With r2SCAN+rVV10, we obtain for cubic ZrV$_4$Mo [F$\bar{4}$3m] (remark: doubtful: the average over energy may be far from the value at the Fermi level itself, and can even change the other way) a density of states within about 0.2 eV of the Fermi level of 1.387 states/eV per atom.
With r2SCAN+rVV10, we obtain for MnP-type RhGe a density of states within about 0.2 eV of the Fermi level of 0.456 states/eV per atom.